Calculated properties

1. Fe3(PO4)2(OH)3 (Pbcn): r2SCAN+U magnetic moment 0.00 Bohr magnetons per atom
2. CaBi2O4 (C2/c): r2SCANh magnetic moment 0.00 Bohr magnetons per atom
3. Zr2Fe2Ge2C (C2/m): r²SCAN magnetic moment 0.00 Bohr magnetons per atom
4. Ca2MnP2 (Ibam): r²SCAN magnetic moment 0.00 Bohr magnetons per atom
5. Co11Ni4 (P42/mnm): r²SCAN magnetic moment 1.54 Bohr magnetons per atom
6. Fe2Ni5 (C2/m), (1 0 0) face, 5.0 Å slab: GGA-PBEsol magnetic moment 1.28 Bohr magnetons per atom
7. HfGe (Cmcm): r²SCAN magnetic moment 0.00 Bohr magnetons per atom
8. TiMn2Al (P4/mmm): TM (remark: doubtful) magnetic moment 0.74 Bohr magnetons per atom
9. MgFeNi2C (P4/mmm): r²SCAN magnetic moment 0.00 Bohr magnetons per atom
10. perovskite SrGeO3: PBE0 magnetic moment 0.00 Bohr magnetons per atom
11. OsSn2 (Cmce): r2SCANh magnetic moment 0.00 Bohr magnetons per atom
12. VRuIrGa (F-43m): r²SCAN magnetic moment 0.25 Bohr magnetons per atom
13. spinel Co3Se4: r²SCAN (remark: the magnetic order is undecided) magnetic moment 0.00 Bohr magnetons per atom
14. Co4NbTe4 (I4/m): r²SCAN magnetic moment 0.00 Bohr magnetons per atom
15. VCo15Ni4 (P4/mmm): r²SCAN magnetic moment 1.38 Bohr magnetons per atom
16. B1 ScSb: rev-vdW-DF2 magnetic moment 0.00 Bohr magnetons per atom
17. β-CrAsO4: r²SCAN magnetic moment 0.00 Bohr magnetons per atom
18. MgTi2N (P-3m1): r²SCAN magnetic moment 0.00 Bohr magnetons per atom
19. CrTi2O5 (P-1): r2SCAN+U magnetic moment 0.00 Bohr magnetons per atom
20. Cs2AgTaS4 (Fddd): r2SCAN+rVV10 magnetic moment 0.00 Bohr magnetons per atom
21. CoNi5Ir (I4mm): LDA magnetic moment 0.64 Bohr magnetons per atom
22. chalcopyrite ZnSiAs2: r2SCANh magnetic moment 0.00 Bohr magnetons per atom
23. Sc2Hf4Ta2C7 (R-3m): r²SCAN magnetic moment 0.00 Bohr magnetons per atom
24. Nb2Te2Se (C2/m): r2SCAN+rVV10 magnetic moment 0.00 Bohr magnetons per atom